With PET-MAD, anharmonic (SCPH) (on a structure that the potential relaxed and DFT didn't), we obtain for Be3Ni6Si [P4/mmm] (temperature: 700) a vibrational entropy at 700 K by SCPH in a learned potential of 403 J/(mol K) and a temperature from which it is stable by SCPH in a learned potential of 0.0 K.